DFT results

Calculations on NdCo₂P₂ in I4/mmm with DFT-r2SCAN (remark: 4f moments left out; the magnetic order is undecided) yield a total spin moment of 1.8 μB per formula unit.
With DFT-r2SCAN, we obtain for Te₃S in P3₁21 a total spin moment of 0.00 μB per formula unit.
Calculations on wurtzite cadmium telluride in P6₃mc with DFT-r2SCAN yield a total spin moment of 0.00 μB per formula unit.
With DFT-PBEsol, we obtain for NbMnP in Pnma (remark: other calculations of this phase find no net moment) a total spin moment of 0.92 μB per formula unit.
With revTPSS, we obtain for W₃Fe in R3̄m a total spin moment of 0.00 μB per formula unit.
Calculations on CsGeI₂Br in Pm with r2SCAN+rVV10 yield a total spin moment of 0.00 μB per formula unit.
Calculations on IrCo₆Pt in P6̄m2 with HISS yield a total spin moment of 13.30 μB per formula unit.
Calculations on Ti3Cr3Si5 in C2/m with DFT-r2SCAN yield a total spin moment of 0.00 μB per formula unit.
With PBEsol+SOC, we obtain for MgCo2As2 in Fmmm (remark: another spin order may be lower) a total spin moment of 0.95 μB per formula unit.
With DFT-r2SCAN, we obtain for Ge₂TeSe in R3̄m a total spin moment of 0.00 μB per formula unit.
Calculations on CdPt3O6 in Cmmm with r2SCAN+rVV10 yield a total spin moment of 0.00 μB per formula unit.
With DFT-PBEsol, we obtain for FeIn in Cmmm (remark: another spin order may be lower) a total spin moment of 1.93 μB per formula unit.
Calculations on Li₂Mn₃SbO₈ in C2/m with rSCAN yield a total spin moment of 4.00 μB per formula unit.
Calculations on γ′-TiCo₃ with LDA+SOC yield a total spin moment of 0.36 μB per formula unit.
Calculations on N₂S₅F₂ in P1 with r2SCAN+rVV10 yield a total spin moment of 0.00 μB per formula unit.
With r2SCAN+rVV10, we obtain for NaCl-type neptunium monotelluride a total spin moment of 0.00 μB per formula unit.